Calculated properties

Formula & Space group & Theory & Remark & B/G & Longitudinal wave velocity [km/s] & v$_t$ [km/s] & Average sound velocity [km/s] & θ$_D$ [K] & Theoretical minimum κ$_L$ [W m⁻¹ K⁻¹] \\
\hline
Mn$_4$Rh$_3$Pt & R$\bar{3}$m & r2SCAN meta-GGA & metallic, and in good metals electrons carry most of the heat & 2.14 & 5.20 & 2.79 & 3.12 & 382 & 1.0 \\
C$_{28}$H$_{34}$CuN$_4$O$_6$ & P$\bar{1}$ & r2SCAN+rVV10 & - & 2.68 & 3.83 & 1.91 & 2.15 & 306 & 0.98 \\